Computed values

Task: estimate the r2SCAN result for PbMnIn4S8 (R3m).
Answer: volume of the conventional unit cell (hexagonal axes, 42 atoms) 1008 Å³ and volume per atom 23.99 Å³

Task: estimate the PET-OMat-S (machine-learned potential) result for ilmenite NiTiO3 (R-3).
Answer: volume of the conventional unit cell (hexagonal axes) 311.2 Å³ and number of atoms in the cell 30

Task: estimate the PBEsol result for WPt5 (P4/mmm).
Answer: volume of the conventional unit cell (6 atoms) 90.51 Å³

Task: estimate the PBE result for spinel CuRh2S4 (Fd-3m).
Answer: volume of the conventional unit cell 959.8 Å³ and number of formula units Z 8

Task: estimate the PBEsol result for B2 CdLa.
Answer: volume of the conventional unit cell 57.63 Å³ and number of formula units Z 1

Q: What does r2SCAN give for Y2Ru5B4 (Fmmm)?
A: The volume of the conventional unit cell is 600.6 Å³ and the number of formula units Z is 4.

Task: estimate the r2SCAN+rVV10 result for Ba3NiRh (R3m).
Answer: volume of the conventional unit cell (hexagonal axes, 15 atoms) 582.2 Å³ and volume per atom 38.81 Å³

Q: What does r2SCAN+U give for CuMn2(AsO4)2 (P-1)?
A: The volume of the conventional unit cell is 165.5 Å³ and the number of formula units Z is 1.

Q: What does r2SCAN+D3(BJ) give for CaPt2Zn3 (P6/mmm)?
A: The volume of the conventional unit cell (6 atoms) is 102.1 Å³.

Q: What does PW91 give for ScGaSb2 (R-3m)?
A: The volume of the conventional unit cell (hexagonal axes, 12 atoms) is 309.5 Å³.

Task: estimate the PBE result for Ta2NiS5 (Cmcm).
Answer: volume of the conventional unit cell 725.1 Å³ and number of atoms in the cell 32

Task: estimate the r2SCAN result for Y2AgSn (Fm-3m).
Answer: volume of the conventional unit cell (16 atoms) 402.2 Å³

Q: What does PBE give for Ti4Fe2B (Fd-3m)?
A: The volume of the conventional unit cell (Z = 16) is 1542 Å³.

Task: estimate the r2SCAN+SOC result for CaAuAl (P-62m).
Answer: volume of the conventional unit cell (Z = 3) 189.9 Å³

Task: estimate the r2SCAN result for SrO2 (Immm).
Answer: volume of the conventional unit cell 364.8 Å³, number of formula units Z 8 and volume per atom 15.20 Å³

Task: estimate the r2SCAN result for MgHfIrAl (F-43m).
Answer: volume of the conventional unit cell (16 atoms) 259.6 Å³

Q: What does PBE give for ZnSnO2 (Pm)?
A: The volume of the conventional unit cell is 62.55 Å³, the number of formula units Z is 1 and the volume per atom is 15.64 Å³.

Task: estimate the PET-OMAD-S (machine-learned potential) result for Sc3Ga3WO12 (R3).
Answer: volume of the conventional unit cell (hexagonal axes, Z = 3) 614.4 Å³

Task: estimate the SevenNet-l3i5 (machine-learned potential) result for KAg2Cl3 (Immm).
Answer: volume of the conventional unit cell (Z = 2) 301.4 Å³

Q: What does MS1 give for scheelite-type ErVO4?
A: The volume of the conventional unit cell is 282.8 Å³, the number of atoms in the cell is 24 and the volume per atom is 11.78 Å³.

Q: What does rev-vdW-DF2 give for Ge2TeSe (P4/mmm)?
A: The volume of the conventional unit cell is 98.62 Å³ and the number of formula units Z is 1.

Task: estimate the PBEsol result for CdHgZn3Se5 (Imm2).
Answer: volume of the conventional unit cell 494.8 Å³, number of formula units Z 2 and volume per atom 24.74 Å³

Q: What does r2SCAN+U give for Y3NiO6 (P21/c)?
A: The volume of the conventional unit cell (20 atoms) is 250.8 Å³ and the volume per atom is 12.54 Å³.

Q: What does SevenNet-0 (machine-learned potential) give for Cd2Mg3ZnS6 (Cm)?
A: The volume of the conventional unit cell (24 atoms) is 567.0 Å³ and the volume per atom is 23.63 Å³.